Computed values

- Al2CuRhLa (space group P4/nmm, No. 129): r2SCAN meta-GGA product of resistivity and electron mean free path along the least favourable axis 22.6 ×10⁻¹⁶ Ω m²